First-principles data

Calculations on the lanthanum beryllium titanium oxide La₂Be₂TiO₇ in C2/c with r2SCAN meta-GGA yield a total spin moment per formula unit of 0.00 μB.

Calculations on intermetallic MnGa in P2₁3 with HSEsol (remark: another spin order may be lower) yield a total magnetic moment of 3.75 μB per formula unit.

With r2SCAN meta-GGA, we obtain for intermetallic NiRhIn₂ in Fm-3m a total spin moment of 0.00 μB/formula unit.

With GGA-PBEsol, we obtain for AgFeO2 in C2/c (remark: other calculations of this phase find no net moment) a magnetic moment per formula unit of 1.0 μB.

Calculations on intermetallic Ca₈In₃ in P-1 with r2SCAN meta-GGA (remark: the magnetic order is undecided) yield a magnetic moment of 0.63 μB per formula unit.

Calculations on orthorhombic molybdenum nickel boride with r2SCAN meta-GGA yield a total spin moment of 0.00 μB per formula unit.

Calculations on the iron silicide Fe₆₅Si₆₃ in Pm-3m with r2SCAN meta-GGA (remark: the magnetic order is undecided) yield a magnetic moment of 4.97 μB per formula unit.

With r2SCAN meta-GGA, we obtain for Rb3MgH5 in I4/mcm a magnetic moment of 0.00 μB/formula unit.